Calculated properties

Crystal, Symmetry, Functional, Cell volume per atom [A^3/atom]
Y2In2GaN5, R-3m, DFT-HSE06, 13